Within HSE03, MgCd3S3Se [P3m1] (at 1 GPa) is found to have a lowest optical phonon at the zone centre (negative if imaginary) of 32.98 cm⁻¹. Within GFN1-xTB (tight binding), SnGeSi6 [P-42m] (-2.4% biaxial strain in the (001) plane) is found to have a lowest optical phonon at the zone centre (negative if imaginary) of 52.64 cm⁻¹. Within DFT (PBEsol), intermetallic Sr2CdBi2 [Cmc21] is found to have a lowest optical phonon at the zone centre (negative if imaginary) of 38.84 cm⁻¹. titanium niobium phosphide (TiNbP2) [P-3m1] (on the lattice of TiWP2) was studied in MACE-MPA-0 (machine-learned potential), where its lowest optical phonon at the zone centre (negative if imaginary) equals 216.7 cm⁻¹. intermetallic Pt3Cd [Pm-3m] (-1.6% biaxial strain in the (001) plane) was studied in DFT-LDA, where its lowest optical phonon at the zone centre (negative if imaginary) equals 117.9 cm⁻¹. Within r2SCAN meta-GGA, magnesium cadmium sulfide (Mg2Cd3S5) [R3m] (-0.75% biaxial strain in the (0001) plane) is found to have a lowest optical phonon at the zone centre (negative if imaginary) of 30.85 cm⁻¹, a mean electronic relative permittivity of 4.705, a long-wavelength refractive index (mean over directions) of 2.169 and a birefringence (extraordinary less ordinary index) of -0.003. Ga5PAs4 [I-4m2] was studied in r2SCAN meta-GGA, where its lowest optical phonon at the zone centre (negative if imaginary) equals 65.01 cm⁻¹, its mean lattice thermal conductivity at 300 K equals 32.51 W/(m K), its lattice thermal conductivity across the c axis at 300 K equals 36.71 W/(m K) and its mean lattice thermal conductivity at 300 K with a single isotope of each element equals 33.18 W/(m K). Measurements on GaP0.2As0.8 (alloy, F-43m) find a thermal conductivity of 0.2 W/(cm K), or 20 W/(m K) (polycrystal, 273 K, Te-, Se- or Si-doped, n = 2-4e18 cm-3). zinc molybdate [I41/a] was studied in r2SCAN+rVV10, where its lowest optical phonon at the zone centre (negative if imaginary) equals -45.43 cm⁻¹. D019 SnFe3 [P63/mmc] (+1.8% shear strain between [11-20] and [0001]) was studied in DFT (PBEsol), where its lowest optical phonon at the zone centre (negative if imaginary) equals 108.3 cm⁻¹. gold tin indium antimonide (Au2SnInSb) [P3m1] was studied in PET-OMat-S (machine-learned potential), where its lowest optical phonon at the zone centre (negative if imaginary) equals 42.02 cm⁻¹. Within SevenNet-l3i5 (machine-learned potential), MgAgSe2O6 [C2/m] (+2.4% uniaxial strain along [100]) is found to have a lowest optical phonon at the zone centre (negative if imaginary) of 76.57 cm⁻¹. Within r2SCAN meta-GGA, chalcopyrite TlCuTe2 (-1.5% biaxial strain in the (001) plane, other dimensions held) is found to have a lowest optical phonon at the zone centre (negative if imaginary) of 35.69 cm⁻¹. Mo3S2Se4 [P-3m1] was studied in r2SCAN+rVV10, where its lowest optical phonon at the zone centre (negative if imaginary) equals 18.64 cm⁻¹. Within Stillinger-Weber (force field), Cd6S5Se [P31m] is found to have a lowest optical phonon at the zone centre (negative if imaginary) of 91.74 cm⁻¹. Co2Ga2Ge [P-3m1] was studied in HSE06 hybrid DFT, where its lowest optical phonon at the zone centre (negative if imaginary) equals 148.3 cm⁻¹. Within DFT (PBEsol), molybdenum ruthenium silicide (MoRu5Si4) [P4/mmm] is found to have a lowest optical phonon at the zone centre (negative if imaginary) of 50.63 cm⁻¹.